formula, symmetry, system, theory, result
rhombohedral ordered Hg0.5Cd0.5O, "R-3m, no. 166", "antisite cadmium on the mercury sublattice (Cd_Hg), in equilibrium with the competing phases the host would decompose into", r²SCAN with HSE06 band edges, formation energy with Fermi level at valence band top (charge 0) 1.10 eV
ilmenite-type MgGeO3, -, (10-10) in-plane biaxial strain of -3%, HSE06 hybrid DFT, lowest optical phonon at the zone centre (negative if imaginary) 213.9 cm⁻¹
tetragonal ordered Sn0.5Ge0.5As, "I-42d, no. 122", -, HSE06 hybrid DFT, formation energy 0.17 eV per atom
rhombohedral Ca4RhO6, "R-3c, no. 167", -, PBEsol+U, strongest infrared line 495 cm-1; strongest infrared line's intensity 1845 km/mol; total infrared intensity 8600 km/mol; highest polar longitudinal frequency 598 cm-1
Cd2P3Cl, C2/c, -, r²SCAN+SOC, valence spin splitting 0.00 meV; valence spin splitting coefficient α 0.00 eV Å; conduction spin splitting 0.00 meV; conduction spin splitting coefficient α 0.00 eV Å
SrGaGeH, P3m1, -, r2SCAN meta-GGA, largest longitudinal e 0.20 C/m²; largest longitudinal d 1.8 pC/N; largest shear d 4.7 pC/N; size of hydrostatic d 2.3 pC/N; largest longitudinal g 10.2 mV m/N; largest thickness coupling k2 0.2 %
Fe2P5O15, Pc, -, r²SCAN+U, energy above hull 28 meV/atom; density 3.10 g/cm³
hexagonal Mg3Rh2ZnIn3, "P-62m, no. 189", -, r2SCAN meta-GGA, states at the Fermi level per eV per atom of its element (Rh 4d) 0.60; states at the Fermi level per eV per atom of its element (Zn 3d) 0.008; states at the Fermi level per eV per atom of its element (In 5s) 0.089; states at the Fermi level per eV per atom of its element (In 5p) 0.48